First-principles data

## Cd2AgCu3Si2Se4Te4 (space group #5)
MACE-MPA-0 (machine-learned potential) results
remark: without LO-TO splitting
highest Γ-point phonon frequency: 349 cm-1

## Ga2MnPoO8 (space group #65)
DFT-r2SCAN results
electron effective mass m*: 0.38 m0

## Ta3NbIr5 (space group Imm2)
MACE-MPA-0 (machine-learned potential) results
ΔH_f: -0.55 eV atom⁻¹

## HfBiTe (space group #166)
r²SCAN+rVV10 results
volume-specific absorption cross-section σ_abs/V of a small sphere in H₂O (400–700 nm): 22 μm²/μm³
volume-specific absorption cross-section σ_abs/V of a small sphere in H₂O (700–1350 nm): 5.3 μm²/μm³

## KBS4O12Cl4 (space group #9)
DFT-r2SCAN results
density ρ: 2.04 g/cm3

## TlRb2Cl3 (space group #71)
r²SCAN+rVV10 shifted to the HSE06 gap results
refractive index extrapolated to infinite wavelength: 1.72
high-frequency dielectric constant: 2.97
589 nm refractive index: 1.76
birefringence Δn at long wavelengths: 0.022
birefringence at 589 nm: 0.029
Abbe no.: 27

## Y8Ge3Te3Se (space group #166)
r²SCAN+rVV10 results
second-order elastic constant C11: 122 GPa
second-order elastic constant C12: 32.6 GPa
second-order elastic constant C13: 43.7 GPa
second-order elastic constant C33: 97.9 GPa
second-order elastic constant C44: 54.2 GPa
second-order elastic constant C14: -18.5 GPa

## AgLi2F4 (space group #15), u: 8.1, double counting: following, bands: r2scan, kelvin: 600
r²SCAN+DMFT at 600 K with U = 8.1 eV results
magnetic-ion character at the poorer band edge in DMFT, set to 0 if gapless or if a wide band determines the gap: 55 %

## AsSeBr (space group #186)
r²SCAN+D3(BJ) results
ΔH_f: -0.38 eV atom⁻¹

## BaRu2B2 (space group I4/mmm)
isotropic Eliashberg theory in PBEsol results
isotropic Eliashberg T_c: 3.6 K

## Mn2NiSb6 (space group P-31m)
r²SCAN + SOC results
magnetic anisotropy constant K: -0.40 MJ/m³
anisotropy energy E_ani: -0.26 meV per magnetic atom

## ilmenite-type magnesium metastannate (space group #148)
DFT-PBEsol results
isotropic shear modulus μ (Hill approximation): 78.68 GPa
E_VRH: 201.4 GPa
single-crystal elastic constant C11: 288.9 GPa
single-crystal elastic constant C12: 124.2 GPa
single-crystal elastic constant C13: 83.64 GPa
single-crystal elastic constant C33: 228.9 GPa

## amorphous La2O3, substitutional ruthenium impurity at the lanthanum site (Ru_{La}), mean over sites
DFT-HSE06 results
remark: this method missed its lab check; a learned potential made the glass
vertical CTL (-1 → 0) vs. VBM: 1.90 eV
vertical defect level below E_c, charge state -1 to 0: 2.89 eV

## Ca4Fe (space group Pm-3m), on the lattice of Ca4Pt
DFT-PBEsol results
density of states within about 0.2 eV of the Fermi energy: 1.081 states/eV per atom
DOS spin polarization near E_F: -35.79 %
maximum local spin moment: 2.304 μB

## MnBi2Cs2S5 (space group #62)
r²SCAN+rVV10 results
second-order elastic constant C44: 21.6 GPa
second-order elastic constant C55: 13.1 GPa
second-order elastic constant C66: 18.0 GPa

## Bi2SrBa2 (space group #164)
r²SCAN+rVV10 results
energy above the ground-state hull: 49 meV/atom
cohesive energy per atom: 3.41 eV atom⁻¹
density ρ: 5.86 g/cm3
formation energy E_f calculated with spin–orbit coupling (SOC): -1.094 eV atom⁻¹

## ULiKBr6 (space group #163)
DFT-HSE06 results
calculated electronic band gap: 3.14 eV

## Mn2Fe5Co (space group P4mm)
MEAM (force field) results
bulk modulus B_0: 169 GPa

## VMg3O4 (space group #13)
r²SCAN+U results
∂E_g/∂p: 39.9 meV/GPa
calculated ∂E_g/∂(ln V): -6.83 eV
calculated volume deformation potential of the minimum direct band gap: -6.83 eV
logarithmic derivative of the magnetic moment with respect to volume: 0.19
inverse volume compressibility: 171 GPa

## rock-salt cadmium(II) oxide
PET-OMat, harmonic, on a structure that the potential relaxed and DFT didn't results
TO(Γ) frequency: 231 cm-1
experimental value: zone-centre TO phonon 270 cm⁻¹ (cubic)

## SrAs2O6 (space group #162)
DFT-r2SCAN results
density ρ: 4.935 g/cm3
average nearest-neighbor distance ⟨d_NN⟩: 1.914 Å
cell length a: 4.871 Å
c: 5.460 Å
avg. distance from As to its 6 NNs: 1.838 Å
experimental value: a = 4.85, c = 5.41 Å (PbSb2O6 type)

## Si0.125Ge0.875/GaAs on GaAs(110)
HSE06 + SOC results
valence-band edge of Si0.125Ge0.875 above that of GaAs: 0.502 eV
calculated E_g(Si0.125Ge0.875): 0.764 eV
calculated E_g(GaAs): 1.304 eV

## magnesium nitride (Mg3N2) (space group #167), at 600 K
DFT-r2SCAN results
a-axis κ_ph within one 100 nm crystallite: 6.0 W/m-K
lattice thermal conductivity along the b axis within a single 100 nm grain: 6.0 W/m-K
intragrain lattice thermal conductivity along c for a grain size of 100 nm: 6.6 W/m-K

## BiCr3(BO3)4 (space group R32), (01-12) surface, ending in O over BiBO (out of BiCrB2O2) and O, from the bulk band edges
DFT-HSE06 results
surface IP: 6.17 eV

## NiLa3C4 (space group #12)
DFT-r2SCAN results
second-order elastic constant C44: 52.7 GPa
second-order elastic constant C55: 35.0 GPa
second-order elastic constant C66: 7.6 GPa
second-order elastic constant C15: -30.8 GPa
second-order elastic constant C25: 3.3 GPa
second-order elastic constant C35: 12.8 GPa

## strontium magnesium fluoride (SrMgF4) (space group #36)
r²SCAN+rVV10 results
lowest optical phonon frequency: 62 cm-1
max. Gamma-point phonon frequency (incl. LO/TO splitting): 590 cm-1
total width of the hyperbolic bands: 338 cm-1
lowest IR-active phonon frequency: 62 cm-1

## Mg2SrK3Cl9 (space group #164)
r²SCAN+rVV10 results
hole effective mass m_h* in the (001) plane: 2.0 m0
hole effective mass along [001]: 3.2 m0

## UNi$_4$Zn (space group F-43m), neutral U-on-Zn antisite defect, 24-atom supercell, referenced to the pure elements
DFT-HSE06 results
remark: doubtful: it includes the strain energy of another functional's geometry
energy of formation: -2.15 eV

## Mg4FeSTe4 (space group I-4)
DFT-PBEsol results
net magnetization: 0.40 Bohr magnetons per atom

## Ca2Al5F19 (space group P21/m)
DFT-HSE06 results
calculated electronic band gap: 9.30 eV

## Ba8Ge2P (space group #12)
DFT-r2SCAN results
elastic shear modulus: 10.6 GPa
Young's modulus: 26.1 GPa
negative ratio of transverse to axial strain: 0.23
density ρ: 4.57 g/cm3
inverse volume compressibility: 15.6 GPa
universal elastic anisotropy index: 0.49

## SnMn5O8 (space group #5)
DFT-HSE06 results
calculated electronic band gap: 1.24 eV